Q: What does r²SCAN give for gold cobalt oxide (AuCoO2) in #194?
A: The volume of the conventional unit cell is 87.59 Å³, the number of formula units Z is 2 and the volume per atom is 10.95 Å³.

Task: estimate the HSE result for Na3LuTiO5 in C2.
Answer: unit-cell volume (Z = 4) 482.4 Å³

Q: What does r²SCAN give for CaPd2GeSi in #129?
A: The unit cell volume is 181.0 Å³, the number of atoms in the cell is 10 and the volume per atom is 18.10 Å³.

Q: What does GGA-PBEsol give for ZrPd3Si3Ge in #6?
A: The unit cell volume is 123.4 Å³, the number of formula units Z is 1 and the volume per atom is 15.42 Å³.

Task: estimate the SevenNet-0 (machine-learned potential) result for lithium lutetium osmium oxide (LiLu2OsO6) in #14.
Answer: volume of the unit cell 226.5 Å³ and number of atoms in the cell 20

Task: estimate the HSE result for CsBaTeF in #129.
Answer: volume of the conventional unit cell 276.3 Å³ and number of atoms in the cell 8

Q: What does PBE+D3(BJ) give for 1T-HfS2 in #164?
A: The conventional cell volume (3 atoms) is 64.53 Å³.

Q: What does PET-OMat-S (machine-learned potential) give for SnSi7C2 in Cm?
A: The unit-cell volume is 343.3 Å³ and the number of formula units Z is 2.

Task: estimate the GGA-PBEsol result for niobium molybdenum arsenide (NbMoAs2) in #25.
Answer: volume of the unit cell 65.84 Å³ and number of atoms in the cell 4

Q: What does PET-OMat-S (machine-learned potential) give for Ce2NOCl in P2/m?
A: The unit-cell volume is 197.6 Å³ and the number of formula units Z is 2.

Q: What does r²SCAN give for Sr2Pb3GeSb3As in #8?
A: The unit cell volume is 649.5 Å³ and the number of formula units Z is 2.

Task: estimate the HSE06+D3 result for MgSi(BO3)2 in #148.
Answer: unit-cell volume (hexagonal axes, Z = 3) 240.6 Å³

Task: estimate the GGA-PBEsol result for ScZrCo2 in Fm-3m.
Answer: volume of the conventional unit cell (16 atoms) 241.8 Å³

Q: What does RPBE give for Zn2Cu in Fd-3m?
A: The unit cell volume (24 atoms) is 347.7 Å³.

Task: estimate the GGA-PBE result for Sn3SSe2 in #164.
Answer: cell volume V 160.4 Å³ and number of formula units Z 1

Q: What does r²SCAN give for Au5In in R32?
A: The unit cell volume (hexagonal axes) is 325.6 Å³ and the number of formula units Z is 3.

Task: estimate the HSE result for intermetallic W2Mo8AlNi in #2.
Answer: cell volume V (Z = 1) 180.9 Å³

Task: estimate the PET-OMat-S (machine-learned potential) result for Mg2AuGe in F-43m.
Answer: volume of the unit cell (16 atoms) 303.1 Å³

Task: estimate the GGA-PBEsol result for barium strontium vanadium oxide (Ba2SrV2O8) in #166.
Answer: conventional cell volume (hexagonal axes, Z = 3) 586.4 Å³

Q: What does GGA-PBEsol give for intermetallic ScHfRh2 in #225?
A: The volume of the conventional unit cell is 264.8 Å³, the number of formula units Z is 4 and the volume per atom is 16.55 Å³.

Task: estimate the r²SCAN result for calcium cadmium antimonide (CaCd2Sb2) in #164.
Answer: unit-cell volume (5 atoms) 144.5 Å³

Q: What does GGA-PBEsol give for LiCu2VSeS3 in Cm?
A: The conventional cell volume (16 atoms) is 340.6 Å³.

Q: What does r2SCAN+rVV10 give for ZrSe2S in #62?
A: The cell volume V is 364.2 Å³ and the number of formula units Z is 4.

Q: What does GGA-PBEsol give for TaSiAs in #129?
A: The unit cell volume is 95.10 Å³ and the number of atoms in the cell is 6.

Task: estimate the GGA-PBEsol result for intermetallic ZrAuZn2 in #216.
Answer: cell volume 265.2 Å³ and number of formula units Z 4

Q: What does SevenNet-0 (machine-learned potential) give for BaSnBiTaO6 in Cm?
A: The cell volume is 329.4 Å³ and the number of atoms in the cell is 20.

Task: estimate the PET-MAD-S 1.6 (machine-learned potential) result for lithium cadmium thorium telluride (Li2CdThTe4) in #10.
Answer: unit cell volume (8 atoms) 229.8 Å³ and volume per atom 28.72 Å³

Q: What does HSE give for Lu4HfGe2O12 in #12?
A: The volume of the unit cell (38 atoms) is 445.7 Å³ and the volume per atom is 11.73 Å³.

Q: What does GGA-PBE give for Hf2ZrMoO8 in Pmm2?
A: The cell volume (12 atoms) is 131.6 Å³.

Task: estimate the r²SCAN result for Rb4IO6 in #167.
Answer: unit cell volume (hexagonal axes, Z = 6) 1339 Å³ and volume per atom 20.29 Å³

Q: What does r²SCAN give for zirconium rhodium phosphide (ZrRhP) in #11?
A: The volume of the unit cell (Z = 6) is 275.8 Å³.

Task: estimate the GGA-PBEsol result for In4Al2N5P in #156.
Answer: unit cell volume (12 atoms) 183.2 Å³